First-principles data

tetragonal Li4N2Sr (I41/amd, No. 141)
functional: r²SCAN
electrons per atom (filled shells, N 2p): 4.9
band centre from the valence band top (filled shells, N 2p): -0.79 eV

Ag3VSe3S (R3m), (02-21) surface, ending in 3 Ag over Se, from the bulk band edges
functional: HSE06
surface electron affinity: 4.89 eV

CaCu (Cmcm), on the lattice of CaAu
functional: LDA
lowest optical phonon at the zone centre (negative if imaginary): 124.8 cm⁻¹

trigonal Se6Te4Zr5 (P-3m1, No. 164)
functional: HSE06
calculated band gap: 0.00 eV

tetragonal IrRh2Ta3 (P4/mmm, No. 123)
functional: r²SCAN
electrons per atom (filled shells, Ta 5d): 3.9
band centre from the Fermi level (filled shells, Ta 5d): -2.75 eV
electrons per atom (filled shells, Rh 4d): 8.2
band centre from the Fermi level (filled shells, Rh 4d): -3.14 eV
electrons per atom (filled shells, Ir 5d): 7.9
band centre from the Fermi level (filled shells, Ir 5d): -3.49 eV

tetragonal AuRh8 (I4/mmm, No. 139), -1% biaxial strain in the (001) plane
functional: MACE-MPA-0 (machine-learned potential)
volume: 14.3 Å³/atom

orthorhombic AgVO3·H2O (Pnma, No. 62), C_O defect, site 4c at 0.12 0.25 0.95
functional: r²SCAN+rVV10 with HSE06 band edges
zero phonon line (electron capture at charge +1): 1.74 eV
classical barrier to nonradiative capture (electron capture at charge +1): 0.12 eV

monoclinic O6P2Rb2Sr (C2/m, No. 12)
functional: HSE06
calculated band gap: 6.19 eV